Q: What does DFT-r2SCAN give for Mg2Sn5 (I-4m2)?
A: The V/N is 31.9 A^3/atom.

Q: What does WC give for ScInN2 (R-3m) (remark: doubtful)?
A: The mh* (harmonic average over directions) is 0.413 m0.

As measured, NaSr4Sb3O12 (cubic) has a density of 5.52 g/cm³.
Q: What does DFT-r2SCAN give for NaSr4Sb3O12 (P21/c)?
A: The density ρ is 5.78 g/cm^3, the E_hull (compound itself excluded from the hull) is 15 meV per atom and the cohesion energy is 4.87 eV per atom.

Q: What does PET-OMat-S (machine-learned potential) give for HfPtSi (F-43m)?
A: The lowest optical-branch frequency at the BZ center (negative for an imaginary mode) is 178.3 cm^-1, the isotropic average of the lattice thermal conductivity tensor at room temperature is 22.84 W/(m·K) and the average κL at room temperature (isotopically pure) is 23.47 W/(m·K).